Simulation summary

Task: estimate the r2SCAN+rVV10 result for Sn₃Se₃S [P2₁/m].
Answer: energy above hull 34 meV/atom, cohesive energy 3.53 eV/atom, states at Fermi level 0.02 per eV per atom, unenhanced Sommerfeld coefficient 0.35 mJ/(mol K²), density 5.66 g/cm³ and formation energy with spin-orbit coupling -0.439 eV/atom

Task: estimate the PBEsol+DMFT result for FeTa₅ [P4/mmm].
Answer: electronic heat capacity coefficient γ 14.310 mJ/(mol K²)

Q: What does r2SCAN give for Y2Cu2O2SeS [P4mm]?
A: The vibrational entropy (50 K) is 30.4 J/(mol K), the vibrational entropy (100 K) is 86.4 J/(mol K), the vibrational entropy (200 K) is 179.2 J/(mol K), the vibrational entropy (298 K) is 246.4 J/(mol K), the vibrational entropy (600 K) is 376.0 J/(mol K) and the vibrational entropy (1000 K) is 476.0 J/(mol K).

Task: estimate the PBEsol+DMFT result for CuNb₆P₂ [P6̄2m].
Answer: electronic heat capacity coefficient γ 21.375 mJ/(mol K²)

Task: estimate the r2SCAN, quasi-harmonic to first order, at constant pressure, with the electrons' part, if any result for Al₄Be₁₆Rh₃Ru [P3m1].
Answer: heat capacity at constant pressure at 300 K by r2SCAN 422 J/(mol K)

Q: What does PBEsol give for ZrTaN [P4/nmm]?
A: The lowest optical phonon at the zone centre (negative if imaginary) is 96.21 cm⁻¹, the mean linear thermal expansion coefficient at 300 K is 8.193 10⁻⁶/K, the mean Grüneisen parameter at 300 K is 2.019, the heat capacity at constant pressure at 300 K is 65.73 J/(mol K) and the entropy at 298.15 K is 87.96 J/(mol K).

Q: What does r2SCAN give for Ir₂Hf₂Mg [P4/mbm]?
A: The energy above hull is 56 meV/atom, the cohesive energy is 6.52 eV/atom, the states at Fermi level is 0.53 per eV per atom, the unenhanced Sommerfeld coefficient is 6.20 mJ/(mol K²), the density is 13.64 g/cm³ and the formation energy with spin-orbit coupling is -0.788 eV/atom.

Q: What does PBEsol+DMFT give for SnRuLa₃ [Pm3̄m]?
A: The electronic heat capacity coefficient γ is 7.180 mJ/(mol K²).